DFT results

AlN7Sc5Y [R3m, No. 160] | HSE06 | unit cell volume (hexagonal axes, Z = 3) 474.9 Å³ | volume per atom 11.31 Å³
HfN4V3 [Pm-3m, No. 221] | PET-OMAD-S (machine-learned potential) | unit cell volume 74.47 Å³ | number of formula units Z 1 | volume per atom 9.308 Å³